Computed values

1. SrPbCd2O2S2 [P3m1]: r2SCAN+rVV10 unit cell volume 170.7 Å³, number of formula units Z 1
2. Ti7N8 [Fm-3m]: r2SCAN volume of the conventional unit cell 592.8 Å³, number of formula units Z 4